Within DFT (r2SCAN), NiPbF₆ in Fm3̄m, No. 225 is found to have a calculated density of 4.77 g/cm^3 and an atomisation energy per atom of 3.71 eV atom⁻¹.
A random solid solution of Mn₀.₇₅Mg₀.₂₅Se in P6₃mc, No. 186 was studied in r2SCAN+rVV10, where its calculated density equals 4.18 g/cm^3 and its volume expansion relative to Vegard's rule equals 0.3 %.
AlK₆O₃ in P1̄, No. 2 was studied in DFT (r2SCAN), where its calculated density equals 1.46 g/cm^3, its atomisation energy per atom equals 3.21 eV atom⁻¹ and its electronic density of states at the Fermi level N(EF) equals 0.23 per eV per atom.
Within DFT (r2SCAN), ZrY₁₄La in P4/mmm, No. 123 is found to have a calculated density of 4.64 g/cm^3.
Within DFT (r2SCAN), Ti2TaC in P63/mmc is found to have a calculated density of 8.30 g/cm^3, a decomposition energy ΔEd (compound minus competing phases) of 116 meV per atom, an atomisation energy per atom of 6.69 eV atom⁻¹ and an electronic density of states at the Fermi level N(EF) of 0.90 per eV per atom.
As measured, Tl2Se (phase not stated) has a density of 9.05 g/cm³ (298 K) and a cohesive energy of 2.37 eV per atom (heats of formation). Within r2SCAN+rVV10, Tl₂Se in P3̄m1, No. 164 is found to have a calculated density of 8.57 g/cm^3, a decomposition energy ΔEd (compound minus competing phases) of 15 meV per atom, an atomisation energy per atom of 2.88 eV atom⁻¹ and an electronic density of states at the Fermi level N(EF) of 0.03 per eV per atom.
As measured, MoLi2O4 (R-3) has a density of 3.03 g/cm³ (single crystal). Within r2SCAN+U+rVV10, MoLi₂O₄ in Fd3̄m, No. 227 is found to have a calculated density of 3.94 g/cm^3 and a decomposition energy ΔEd (compound minus competing phases) of -46 meV per atom.
Within r2SCAN+rVV10, amorphous Al65Hf19Ti16 oxide (remark: a learned potential made the glass) is found to have a mass density (ρ) of 4.81 g/cm^3.
ordered Si₀.₅Ge₀.₅O₂ in I4̄, No. 82 (3 + 3 superlattice) was studied in hybrid DFT (HSE06), where its calculated density equals 2.878 g/cm^3, its mean distance to the closest neighbouring atom equals 1.661 Å, its length of lattice vector a equals 5.024 Å, its c lattice constant equals 22.59 Å, its avg. distance from Si to its 4 NNs equals 1.617 Å and its avg. distance from Ge to its 4 NNs equals 1.730 Å.
Within r2SCAN+rVV10, TaAuSbS₅ in P1̄, No. 2 is found to have a calculated density of 5.18 g/cm^3, a decomposition energy ΔEd (compound minus competing phases) of 140 meV per atom and an atomisation energy per atom of 4.24 eV atom⁻¹.
V₃Mn₂F₁₀ in C2/m, No. 12 was studied in r2SCAN+U, where its calculated density equals 3.92 g/cm^3 and its decomposition energy ΔEd (compound minus competing phases) equals 22 meV per atom.
Within optB86b-vdW, Al₁₆BAs₁₅S₄₈ in Cm, No. 8 is found to have a calculated density of 2.99 g/cm^3 and a decomposition energy ΔEd (compound minus competing phases) of 49 meV per atom.
Zr₂PbO₆ in P3̄1m, No. 162 was studied in DFT (r2SCAN), where its calculated density equals 6.86 g/cm^3, its decomposition energy ΔEd (compound minus competing phases) equals 143 meV per atom and its atomisation energy per atom equals 6.14 eV atom⁻¹.
Ni₃Ge in P6₃/mmc, No. 194 was studied in DFT (r2SCAN), where its calculated density equals 9.36 g/cm^3, its atomisation energy per atom equals 4.67 eV atom⁻¹ and its electronic density of states at the Fermi level N(EF) equals 0.52 per eV per atom.
Be₈BaAs₂P₄ in I4̄m2, No. 119 was studied in r2SCAN+rVV10, where its calculated density equals 3.54 g/cm^3, its decomposition energy ΔEd (compound minus competing phases) equals 31 meV per atom and its atomisation energy per atom equals 4.03 eV atom⁻¹.
Within DFT (r2SCAN), BeGa2SiN4 in Pmn21 is found to have a calculated density of 4.93 g/cm^3, a decomposition energy ΔEd (compound minus competing phases) of 30 meV per atom and an atomisation energy per atom of 5.16 eV atom⁻¹.
Within r2SCAN+rVV10, MgYAsSe in Pmmn, No. 59 is found to have a calculated density of 4.87 g/cm^3, a decomposition energy ΔEd (compound minus competing phases) of 65 meV per atom and an atomisation energy per atom of 4.57 eV atom⁻¹.
Within DFT (r2SCAN), Pt₈Pd in I4/mmm, No. 139 is found to have a calculated density of 20.2 g/cm^3.
melt-quenched amorphous Ag₅Se₉₅ was studied in r2SCAN+rVV10 (remark: a learned potential made the glass), where its mass density (ρ) equals 4.539 g/cm^3, its elastic modulus (E) equals 15.341 GPa, its mean coordination number equals 2.242, its average bond length equals 2.418 Å and its formation energy E_f equals 0.092 eV atom⁻¹.
In experiments on SiS2 (Ibam), the cohesive energy is 4.21 eV per atom (heats of formation). In experiments on SiS2 (orthorhombic, Ibam), the density is 2.02 g/cm³. Within DFT (r2SCAN), SiS₂ in Pna2₁, No. 33 is found to have a calculated density of 2.30 g/cm^3, a decomposition energy ΔEd (compound minus competing phases) of 49 meV per atom and an atomisation energy per atom of 4.24 eV atom⁻¹.
Within DFT (r2SCAN), Y2Ge3 in Immm is found to have a calculated density of 6.03 g/cm^3, a decomposition energy ΔEd (compound minus competing phases) of 25 meV per atom, an atomisation energy per atom of 4.78 eV atom⁻¹ and an electronic density of states at the Fermi level N(EF) of 0.32 per eV per atom.
Within DFT (r2SCAN), PtNi₂Fe₄ in C2/m, No. 12 is found to have a calculated density of 10.42 g/cm^3, a decomposition energy ΔEd (compound minus competing phases) of 86 meV per atom, an atomisation energy per atom of 4.90 eV atom⁻¹ and an electronic density of states at the Fermi level N(EF) of 0.70 per eV per atom.
Within DFT (PBEsol), AlInBSb₃ in Cm, No. 8 (Cm order with 57% unlike pairs) is found to have a calculated density of 5.395 g/cm^3, a mean distance to the closest neighbouring atom of 2.437 Å, a length of lattice vector a of 7.358 Å, a cell parameter along the b axis of 12.65 Å, a c lattice constant of 7.352 Å and a conventional unit cell angle β of 111.3 degrees.
Within DFT (r2SCAN), Ce3NS3 in Pnma is found to have a calculated density of 5.41 g/cm^3.
melt-quenched amorphous 39.9Al₂O₃·50.3SiO₂·9.8MgO was studied in r2SCAN+rVV10 (remark: a learned potential made the glass), where its mass density (ρ) equals 2.80 g/cm^3.
Within DFT (r2SCAN), AlPtSi in F4̄3m, No. 216 is found to have a calculated density of 8.523 g/cm^3, a mean distance to the closest neighbouring atom of 2.511 Å, a length of lattice vector a of 5.798 Å and an avg. NN distance at the Si site (4 neighbors) of 2.511 Å.
La2MnRh4As3 in P-4m2 was studied in DFT (r2SCAN), where its calculated density equals 8.73 g/cm^3.
NbCr3C4 in Pm-3m (-3% biaxial strain in the (001) plane) was studied in DFT (PBEsol), where its calculated density equals 7.078 g/cm^3, its mean distance to the closest neighbouring atom equals 2.029 Å, its shortest Cr–X distance (X in the first shell) equals 2.029 Å, its longest center-to-vertex distance in the Cr coordination polyhedron equals 2.116 Å and its out-of-plane strain normal to (001) equals 1.168 %.
In experiments on AlCu3 (Fm-3m), a = 5.832 Å (Fe3Al type (D0_3)). Within DFT (PBEsol), β1-AlCu₃ in Fm3̄m, No. 225 is found to have a calculated density of 7.533 g/cm^3, a mean distance to the closest neighbouring atom of 2.498 Å, a length of lattice vector a of 5.768 Å and an avg. NN distance at the Cu site (8 neighbors) of 2.498 Å.
Within DFT (r2SCAN), Ca₅Si₂N₆ in C2/m, No. 12 is found to have a calculated density of 3.08 g/cm^3, a decomposition energy ΔEd (compound minus competing phases) of -30 meV per atom and an atomisation energy per atom of 5.08 eV atom⁻¹.
melt-quenched amorphous 57.8SnO₂·11.1In₂O₃·20WO₃·11.1ZnO was studied in r2SCAN+rVV10 (remark: a learned potential made the glass), where its mass density (ρ) equals 6.55 g/cm^3.
In the lab, LiN3 (C2/m) shows a density of 1.83 g/cm³ (298 K). LiN₃ in R3̄m, No. 166 was studied in hybrid DFT (HSE06), where its calculated density equals 1.815 g/cm^3, its mean distance to the closest neighbouring atom equals 1.442 Å, its length of lattice vector a equals 3.296 Å, its c lattice constant equals 14.28 Å and its avg. NN distance at the Li site (6 neighbors) equals 2.255 Å.